Computed values

EAM (force field) gives CoNi5Cu2 (Pm) a cell volume V (Z = 1) of 89.08 Å³ and a volume per atom of 11.13 Å³.

SevenNet-0 (machine-learned potential) predicts that Cd2ZrTiO6 (R3) has a cell volume V (hexagonal axes) of 390.9 Å³ and a number of formula units Z of 3.

r²SCAN+D3(BJ) gives BeZnSe2 (No. 166) a cell volume V (hexagonal axes) of 197.7 Å³ and a number of atoms in the cell of 12.

r²SCAN+D3(BJ) gives Ti2VCu (No. 131) a cell volume V (Z = 2) of 112.4 Å³.

r2SCAN predicts that KNaMoO4 (No. 63) has a cell volume V of 470.1 Å³ and a number of atoms in the cell of 28.

GFN1-xTB (tight binding) predicts that NbWSSe3 (No. 156) (remark: doubtful: it relaxed to a cell whose proportions differ from the given one's by over 8%) has a cell volume V (Z = 1) of 107.0 Å³ and a volume per atom of 17.84 Å³.

r2SCAN gives CaCdTeO5 (No. 5) a cell volume V of 417.3 Å³ and a number of atoms in the cell of 32.

HSE06 predicts that Rb3Zn7TlSn6Sb10 (No. 161) has a cell volume V (hexagonal axes) of 5022 Å³, a number of atoms in the cell of 162 and a volume per atom of 31.00 Å³.

PBE gives Ti8CN7 (No. 65) a cell volume V (Z = 2) of 309.1 Å³.

r²SCAN+rVV10 predicts that TmCu2Ge2 (No. 139) has a cell volume V of 160.9 Å³ and a number of atoms in the cell of 10.

PET-OMat-S (machine-learned potential) gives Hf3Zr3CoSb2 (No. 189) a cell volume V of 189.5 Å³ and a number of formula units Z of 1.

r2SCAN gives BiHf23O48 (No. 44) a cell volume V of 3231 Å³ and a number of atoms in the cell of 288.